First-principles data

According to r2SCAN, MoB on Ge(111) has an interfacial energy γ of 1.60 J/m². According to r²SCAN+SOC, conduction-band electrons in Nd2HgO4 [C2/m, #12] has a highest power factor normalised by the relaxation time at 300 K of 5.1 ×10¹⁰ W/(m K² s), a highest power factor normalised by the relaxation time at 600 K of 11 ×10¹⁰ W/(m K² s) and a highest power factor normalised by the relaxation time at 900 K of 14 ×10¹⁰ W/(m K² s). According to r²SCAN+rVV10 with HSE06 band edges, lithium replacing cadmium (LiCd) in Ag2CdSnSeS3 [Cm, #8] (under the most favorable growth conditions for the defect) has a formation energy ΔEf with the Fermi level at the center of the bandgap of 0.41 eV. At the SevenNet-0 (machine-learned potential) level, Hf2AlN [R-3m, #166] shows an elastic tensor component C44 of 48.11 GPa, a VRH Poisson's ratio of 0.351, a longitudinal wave velocity of the polycrystalline aggregate of 4.628 km s⁻¹, a polycrystalline transverse sound velocity of 2.219 km s⁻¹ and a ΘD (elastic) of 295.2 K. According to r2SCAN, Sc3Al [Immm, #71] has a Sc 3d partial density of states at the Fermi level per eV per Sc atom of 0.91 and an Al 3p partial density of states at the Fermi level per eV per Al atom of 0.29. According to r2SCAN, CuTiO3 [P-1] has a ΔEf of -2.3 eV per atom. At the AM05 level, Ti3Zn2Ga [P4/mmm, #123] (under biaxial strain of +0.75% in the (001) plane) shows an average volume per atom of 15 Å3/atom. At the r2SCAN level, SrRu2Zn2B [P4/mmm, #123] shows a bare Drude plasma energy of 3.17 eV, a lowest plasmon frequency of 4.87 eV, a width of the transparent region above the plasmon frequency of 0.00 eV, a solar absorptance αs (opaque) of 50 %, a visible light transmittance of a 10 nm film of 38 % and a width of the hyperbolic frequency range of 0.00 eV. According to r2SCAN, YVB4 [P6/mmm, #191] has an ε2^inter(3 eV) of 14 and an ε2^inter(5 eV) of 8.1. According to r2SCAN, CrMn2Ni9 [P4/mmm, #123] has a mean atoms-in-molecules (AIM) charge on Cr of 0.85 e, a mean atoms-in-molecules (AIM) charge on Mn of 0.68 e and a mean atoms-in-molecules (AIM) charge on Ni of -0.24 e. At the r2SCAN level, CrNiPd3 [C2/c, #15] shows a Cr 3d partial density of states at the Fermi level per eV per Cr atom of 1.27, a Ni 3d partial density of states at the Fermi level per eV per Ni atom of 1.26 and a Pd 4d partial density of states at the Fermi level per eV per Pd atom of 0.70. At the PBEsol level, platinum replacing palladium (PtPd) (12-fold site) in Pd5AgSe [P4/mmm, #123] (substituted fraction x = 1/20) shows a mean density of states in a window of roughly ±0.4 eV centred on EF of 0.571 states/eV per atom. According to r²SCAN+SOC, Ga4AlPN3Sb [Cm, #8] has a calculated band gap Eg of 0.0 eV. According to r²SCAN+rVV10, RbAu(OH)4 [I222] has a rigidity modulus of 11 GPa and a Young's modulus of elasticity of 31 GPa. At the HSE06 level, wolframite-type manganese molybdate shows a maximum magnitude of the atomic-sphere moment μ(Mn) of 4.14 μB. At the AMSET, without screening, in r²SCAN with spin-orbit coupling level, chalcopyrite copper gallium telluride (temperature: 600, carriers: electrons, doping: 19) shows a S (AMSET, ne = 10¹⁹ cm⁻³, T = 600 K) of -210 μV K⁻¹. According to r2SCAN, Ti3PdPtIn3 [P-6, #174] has a Ti 3d partial density of states at the Fermi level per eV per Ti atom of 0.65, a Pd 4d partial density of states at the Fermi level per eV per Pd atom of 0.21, a Pt 5d partial density of states at the Fermi level per eV per Pt atom of 0.24, an In 5s partial density of states at the Fermi level per eV per In atom of 0.029 and an In 5p partial density of states at the Fermi level per eV per In atom of 0.11. At the r2SCAN level, Eu3WO6Cl3 [P63/m, #176] shows an unsigned on-site spin magnetic moment (Eu, w/ SOC) of 6.00 μB. According to r²SCAN on a learned potential's paths, magnesium vacancy hopping in Mg2CdS3 [Fdd2, #43] (ion charge: 2, path: the easiest) has a diffusion energy barrier of 0.81 eV. According to MS-B86bl, CoNiAgCu [Pmm2] has a mean density of states in a window of roughly ±0.2 eV centred on EF of 0.650 states/eV per atom, an average vF of 3.948 10⁵ m/s, a spin polarization ratio near the Fermi energy of -51.42 % and a largest on-site spin moment of 2.007 μB. According to rev-vdW-DF2, Cu2SeI [R3m, #160] has an average volume per atom of 24 Å3/atom. At the HSE06 level, GeSiS3 [P21/c, #14] shows a calculated lowest direct bandgap of 2.926 eV. At the r²SCAN with HSE06 band edges level, a tellurium antisite on the oxygen site (TeO) in LaAgOTe [P4/nmm, #129] (remark: further charges may be stable) shows a 300 K emission peak width (FWHM) for capture of a VBM hole by the -2 charge state of 0.35 eV. According to r2SCAN, Co2Ni5Pd [Immm, #71] has a ΔEf of 0.1 eV per atom.